| Compound | Symmetry | Theory | Unit cell volume (12 atoms) [Å³] |
|---|---|---|---|
| TaTl2KCl8 | #2 | r2SCAN+rVV10 | 357.6 |